First-principles data

| compound | space group | case | functional | remark | result |
|---|---|---|---|---|---|
| Ga5P2As2Sb | R3m | - | GFN1-xTB (tight binding) | without LO-TO splitting | highest zone-center phonon 331 cm-1 |
| ScInO3 | P63/mmc, hexagonal | holes | r²SCAN + spin-orbit coupling | - | highest power factor over relaxation time (300 K) 42 ×10¹⁰ W/(m K² s) |
| V2Cr4Ga3N3 | Cmcm, orthorhombic | double counting: following, bands: pbesol, kelvin: 600 | PBEsol+DMFT at 600 K, paramagnetic | - | paramagnet's gap by DMFT 0.0 eV; mass enhancement by DMFT 3.76; electronic heat capacity coefficient γ by DMFT, per formula unit 140.2 mJ/(mol K²); lasting local moment by DMFT 1.90 μB; instantaneous local moment by DMFT 2.68 μB |
| K2TaBr6 | Fm-3m, cubic | -1.2% axial strain in the [110] direction | r2SCAN | - | density of states within about 0.2 eV of the Fermi level 0.956 states/eV per atom; energy relative to the unstrained cell 0.291 meV/atom; uniaxial stress, positive in tension -0.273 GPa |